DFT results

Formula  Symmetry  System  Theory  Remark  Result  observed
Ga₂AlB₂P₅  Cm  -  PBEsol  -  lowest optical phonon at the zone centre (negative if imaginary) 84.62 cm⁻¹  -
MnPd₄Au₄  I4/mmm  -  r2SCAN  -  states at the Fermi level 0.32 per eV per atom  -
LaMgPt₂Ga  I-4m2  -  r2SCAN  -  permittivity at 633 nm (ε1) -6.3; permittivity at 633 nm (ε2) 11  -
L21 Ru₂TiGe  -  -  r2SCAN  -  nearest neighbours (Ru–Ge) 2.62 Å; nearest neighbours (Ru–Ti) 2.62 Å  -
Sr₂MgRhO₆  R-3  S_O, 1 out of 18  r2SCAN  not the ground state  density of states within about 0.4 eV of the Fermi level 0.251 states/eV per atom; spin polarisation near the Fermi level -53.90 %; net spin moment of the cell 9 μB; largest spin moment on one atom 1.303 μB  -
Na₃AgO₂  Ibam  -  r2SCAN with spin–orbit coupling  -  undoped Seebeck coefficient (900 K) -244 μV/K  -
Sr₃Ca₃Ag₄Zn₂  C2/m  -  r2SCAN+D3(BJ)  -  formation energy -0.20 eV per atom  -
barium monosilicide  Cmcm  -  WC  -  density of states within about 0.2 eV of the Fermi level 0.346 states/eV per atom  -
Co₅In  Cmmm  -  r2SCAN  -  width of hyperbolic range 0.00 eV; mean interband ε2 from 800 to 2500 nm 28  -
AgZn  Cmcm  -  r2SCAN  -  electrons per atom (filled shells, Ag 4d) 9.9; band centre from the Fermi level (filled shells, Ag 4d) -5.21 eV; electrons per atom (filled shells, Zn 3d) 10; band centre from the Fermi level (filled shells, Zn 3d) -7.81 eV  -
Cr₃Rh₄Ir  I4/mmm  -  r2SCAN  -  mean Bader basin volume (Cr) 10.1 Å³; mean Bader basin volume (Rh) 15.5 Å³; mean Bader basin volume (Ir) 16.5 Å³  -
Ta₄CoP  P4/mcc  -  PBEsol with spin–orbit coupling  -  plasma energy (a) 1.5 eV; plasma energy (c) 1.6 eV  -
K₃Ra₂AmO₆  C2/m  -  r2SCAN  -  electrons per atom (filled shells, K 3p) 5.9; band centre from the valence band top (filled shells, K 3p) -13.51 eV; electrons per atom (filled shells, Am 6d) 1.6; band centre from the valence band top (filled shells, Am 6d) -2.70 eV; electrons per atom (filled shells, Am 5f) 5.8; band centre from the valence band top (filled shells, Am 5f) -1.21 eV  -
Cr₂RuSb₆  Pmn2₁  -  r2SCAN+rVV10  -  net magnetic moment 0.00 μB per atom  -
CeHf₇O₁₆  P-1  at T = 600 K  r2SCAN  -  median free path (heat carriers) 13 nm; median speed (heat carriers) 2.8 km/s; median lifetime (heat carriers) 4.2 ps  -
Ti₂AlN  R3m  -  r2SCAN  -  colour CIELAB (L*) 75; colour CIELAB (a*) -1; colour CIELAB (b*) -1; colour CIELAB (C*) 2  -
Ca2ZrSe4  Pbam  -  r2SCAN+rVV10  -  electrons per atom (filled shells, Zr 4d) 2.5; electrons per atom (filled shells, Se 4p) 5.0; band centre from the valence band top (filled shells, Se 4p) -2.18 eV  -
Cs2AgBiCl6 double perovskite  Fm-3m  -  r2SCAN+rVV10  -  electrons per atom (filled shells, Cs 5p) 6.0; band centre from the valence band top (filled shells, Cs 5p) -7.73 eV; electrons per atom (filled shells, Ag 4d) 9.9; band centre from the valence band top (filled shells, Ag 4d) -2.47 eV; electrons per atom (filled shells, Bi 6s) 2.0; band centre from the valence band top (filled shells, Bi 6s) -9.95 eV  -
wurtzite cadmium monosulfide  -  -  r2SCAN+D3(BJ)-ATM  -  calculated smallest direct gap 1.662 eV  band gap = 2.4 eV (bulk)
HfNbN₂  Pmm2  -  LDA  -  calculated band gap 0.00 eV  -
strontium thiocyanate  C2/c  Cl_S  HSE06  -  transition level above valence band (+1/-1) 1.66 eV; transition level below conduction band (+1/-1) 3.35 eV  -
SrCrNpO₆  P-31c  -  r2SCAN  -  site moments (Cr) 1.57 μB; site moments (Np) 1.09 μB; site moments (O) -0.05 μB  -
cubic CdS (110)/zinc-blende ZnTe (110) junction  -  -  HSE06  this method missed its lab check  conduction offset (film less substrate) -1.27 eV  -
B₄As₃P  Pmc2₁  -  HSE06  -  calculated band gap 1.85 eV  -